Within r²SCAN, LiBa4Au2 (space group R-3m) is found to have a volume of the conventional unit cell (hexagonal axes) of 993.9 Å³ and a number of atoms in the cell of 21.

Within GGA-PBEsol, BAl2Sb3 (space group I-4m2, tetragonal) is found to have a volume of the conventional unit cell of 303.6 Å³ and a number of formula units Z of 2.

Within r²SCAN, SnS2 (space group Pa-3) is found to have a volume of the conventional unit cell of 253.2 Å³ and a number of atoms in the cell of 12.

CaCoGeSi2 (space group I4mm, tetragonal) was studied in PET-OMat-S (machine-learned potential), where its volume of the conventional unit cell (10 atoms) equals 167.0 Å³.

YMoSbO7 (space group P-1, triclinic) was studied in r²SCAN+rVV10, where its volume of the conventional unit cell equals 489.2 Å³ and its number of atoms in the cell equals 40.

Within r²SCAN, Y3GeC (space group Pm-3m) is found to have a volume of the conventional unit cell of 111.2 Å³ and a number of formula units Z of 1.

Ca2Cu2Ga (space group C2/c, monoclinic) was studied in GGA-PBEsol, where its volume of the conventional unit cell (Z = 4) equals 398.5 Å³.

Within PET-OMat-S (machine-learned potential), monoclinic yttria (space group C2/m, monoclinic) is found to have a volume of the conventional unit cell of 419.0 Å³ and a number of atoms in the cell of 30.

Y2SiTe (space group C2/m) was studied in MACE-MPA-0 (machine-learned potential), where its volume of the conventional unit cell equals 218.3 Å³ and its number of formula units Z equals 2.

Within HSE, LaBiO4 (space group C2/c, monoclinic) is found to have a volume of the conventional unit cell of 353.3 Å³ and a number of formula units Z of 4.

Within EAM (force field), Ti3Cu4 (space group I4/mmm, tetragonal) is found to have a volume of the conventional unit cell (Z = 2) of 202.1 Å³ and a volume per atom of 14.44 Å³.

SrGeF (space group R-3m, rhombohedral) was studied in r²SCAN, where its volume of the conventional unit cell (hexagonal axes, Z = 6) equals 375.9 Å³.

In2NP (space group P3m1) was studied in GGA-PBE, where its volume of the conventional unit cell equals 83.96 Å³, its number of atoms in the cell equals 4 and its volume per atom equals 20.99 Å³.

Within HSEsol, Ba7ZnAs16S32 (space group P1, triclinic) is found to have a volume of the conventional unit cell of 1445 Å³, a number of atoms in the cell of 56 and a volume per atom of 25.80 Å³.

HfAlSi (space group P-62m) was studied in PET-OMAD-S (machine-learned potential), where its volume of the conventional unit cell equals 145.6 Å³ and its number of atoms in the cell equals 9.

Within optB86b-vdW, Ca2PSb2 (space group Immm, orthorhombic) is found to have a volume of the conventional unit cell of 258.0 Å³, a number of atoms in the cell of 10 and a volume per atom of 25.80 Å³.

Within HSE, Ca4Pd3RhF16 (space group P-1, triclinic) is found to have a volume of the conventional unit cell (Z = 1) of 339.8 Å³.

Within r²SCAN, Hf2Fe3Ga4 (space group Fmmm, orthorhombic) is found to have a volume of the conventional unit cell (36 atoms) of 537.8 Å³ and a volume per atom of 14.94 Å³.

Within r²SCAN, K3PuO4(OH)2·2H2O (space group P2_1/c, monoclinic) is found to have a volume of the conventional unit cell of 434.2 Å³ and a number of atoms in the cell of 36.

parkerite-type Rh3Bi2S2 was studied in r²SCAN, where its volume of the conventional unit cell (28 atoms) equals 562.2 Å³ and its volume per atom equals 20.08 Å³.

3R-silver indium oxide was studied in GGA-PBEsol, where its volume of the conventional unit cell (hexagonal axes, Z = 3) equals 175.6 Å³ and its volume per atom equals 14.63 Å³.

Hf2IrRh (space group Fm-3m, cubic) was studied in GGA-PBEsol, where its volume of the conventional unit cell equals 271.9 Å³, its number of formula units Z equals 4 and its volume per atom equals 16.99 Å³.

Within r²SCAN+rVV10, VTcCl6 (space group P1, triclinic) is found to have a volume of the conventional unit cell (8 atoms) of 176.7 Å³.

Within r²SCAN, Nb6FeAl (space group Pm-3, cubic) is found to have a volume of the conventional unit cell (8 atoms) of 135.8 Å³.

Sn4BiSb2 (space group R-3m, rhombohedral) was studied in r²SCAN+rVV10, where its volume of the conventional unit cell (hexagonal axes) equals 621.6 Å³ and its number of atoms in the cell equals 21.

magnesium manganite (space group I4_1/a, tetragonal) was studied in r²SCAN+U, where its volume of the conventional unit cell equals 302.7 Å³ and its number of atoms in the cell equals 28.

Within GGA-PBEsol, Zn3AsBr3 (space group Pm) is found to have a volume of the conventional unit cell (7 atoms) of 188.6 Å³.

Within PET-OMAD-S+D3(BJ) (machine-learned potential), ordered In0.25Al0.625Ga0.125Te0.5S0.5 (space group Cm, monoclinic) is found to have a volume of the conventional unit cell of 794.6 Å³ and a number of atoms in the cell of 32.

BaCo3Ir4O12 (space group Im-3) was studied in PBE+U, where its volume of the conventional unit cell equals 446.8 Å³ and its number of atoms in the cell equals 40.

Within r²SCAN, Mg4Ag5In (space group P4/mmm) is found to have a volume of the conventional unit cell of 184.2 Å³ and a number of formula units Z of 1.

Sc2Ir3Ga (space group R-3m) was studied in GGA-PBEsol, where its volume of the conventional unit cell (hexagonal axes, Z = 3) equals 291.4 Å³.

Within SevenNet-l3i5 (machine-learned potential), LaAl2B (space group P6_222, hexagonal) is found to have a volume of the conventional unit cell (12 atoms) of 223.5 Å³.